Computed values

r2SCAN+rVV10 gives SrGe5P6Se18 (Pc, No. 7) a cell volume per atom of 25.6 Å³/atom. r2SCAN-L predicts that ScLaMg6 (P4/mmm, No. 123) has a cell volume per atom of 23.9 Å³/atom. DFT (r2SCAN) predicts that Ir2Rh3Sr2B4 (Fmmm, No. 69) has a cell volume per atom of 14.3 Å³/atom. DFT-LDA gives BiGa2Sb (P-4m2, No. 115) a cell volume per atom of 29.1 Å³/atom. DFT (PBEsol) predicts that TiCuGe (P-62m) has a cell volume per atom of 14.1 Å³/atom. r2SCAN+rVV10 predicts that Zr2Ba3Se7 (I4/mmm, No. 139) has a cell volume per atom of 30.1 Å³/atom. PET-OMAD-S+D3(BJ) (machine-learned potential) predicts that Ga2InAl2As5 (Cm, No. 8) has a cell volume per atom of 23.1 Å³/atom. DFT (r2SCAN) predicts that Al2GaPtLa (I4mm, No. 107) has a cell volume per atom of 20.1 Å³/atom.